Computed values

Q: What does r²SCAN+rVV10 give for Sn2PuKBr8 (P2/m, No. 10)?
A: The Pu magnetic moment is 4.81 Bohr magnetons.

Q: What does r²SCAN+U give for NpGaCs2Br6 (C2/m, No. 12)?
A: The Np magnetic moment is 3.77 Bohr magnetons.

Q: What does r²SCAN+U+rVV10 give for Cu2PuBr8 (C2/m)?
A: The Cu magnetic moment is -0.04 Bohr magnetons and the Pu magnetic moment is 4.09 Bohr magnetons.

Task: estimate the r²SCAN result for filled skutterudite Fe4UP12.
Answer: U magnetic moment 1.91 Bohr magnetons

Task: estimate the r²SCAN+rVV10 result for C18H8Cl2CuI2N2O2 (P2_1/c, No. 14).
Answer: N magnetic moment 0.05 Bohr magnetons, Cu magnetic moment 0.65 Bohr magnetons and O magnetic moment 0.07 Bohr magnetons

Q: What does r²SCAN give for Ca3La2Mg4 (P-3m1)?
A: The La magnetic moment is 0.12 Bohr magnetons.

Task: estimate the r²SCAN result for SrFePdAl5 (Imm2).
Answer: Fe magnetic moment 2.20 Bohr magnetons

Q: What does r²SCAN+U give for Mn6OF11 (Amm2, No. 38)?
A: The O magnetic moment is -0.15 Bohr magnetons.

Task: estimate the r²SCAN+U result for MoMg2KF8 (C2/m, No. 12).
Answer: Mo magnetic moment 1.75 Bohr magnetons

Q: What does r²SCAN give for Ni6FeSb (P-6m2, No. 187)?
A: The Fe magnetic moment is 3.29 Bohr magnetons.

Q: What does r²SCAN+U give for Fe2YBa3O9 (P-3m1, No. 164)?
A: The Fe magnetic moment is 3.26 Bohr magnetons.

Task: estimate the r²SCAN result for ZnZr2Y (P4mm, No. 99).
Answer: Y magnetic moment 0.15 Bohr magnetons

Q: What does r²SCAN give for Mn2Co3Zn (Cmmm)?
A: The Mn magnetic moment is 3.25 Bohr magnetons and the Zn magnetic moment is -0.07 Bohr magnetons.

Task: estimate the r²SCAN result for Mg5Sc4Y (P4/mmm, No. 123).
Answer: Y magnetic moment 0.04 Bohr magnetons

Task: estimate the r²SCAN+U result for NiCuTl2Cl6 (I4/mmm, No. 139).
Answer: Cu magnetic moment -0.50 Bohr magnetons and Ni magnetic moment 1.62 Bohr magnetons

Task: estimate the r²SCAN result for CrNi9Zn2 (P4/mmm).
Answer: Cr magnetic moment -2.34 Bohr magnetons

Q: What does r²SCAN give for Rh6YbAs4 (P-6m2, No. 187)?
A: The Yb magnetic moment is 0.14 Bohr magnetons.

Task: estimate the r²SCAN result for Sc4FePd3 (P4/mmm).
Answer: Fe magnetic moment 2.27 Bohr magnetons

Task: estimate the r²SCAN result for Sn2ZnSr8 (C2/m, No. 12).
Answer: Zn magnetic moment -0.22 Bohr magnetons

Q: What does r²SCAN give for Ga5Mn2V (I4/mmm, No. 139)?
A: The V magnetic moment is -1.91 Bohr magnetons and the Mn magnetic moment is 3.28 Bohr magnetons.

Q: What does r²SCAN give for Ga2IrCo (P4/mmm, No. 123)?
A: The Co magnetic moment is 0.86 Bohr magnetons and the Ir magnetic moment is -0.06 Bohr magnetons.

Q: What does r²SCAN give for Rh2MgSb (Fm-3m, No. 225)?
A: The Rh magnetic moment is 0.39 Bohr magnetons and the Sb magnetic moment is 0.04 Bohr magnetons.

Q: What does r²SCAN+U give for VCrMg6O8 (P4/mmm, No. 123)?
A: The Cr magnetic moment is 3.22 Bohr magnetons and the V magnetic moment is -2.19 Bohr magnetons.

Q: What does r²SCAN+rVV10 give for PuKCl5 (C2/c, No. 15)?
A: The Pu magnetic moment is 3.83 Bohr magnetons.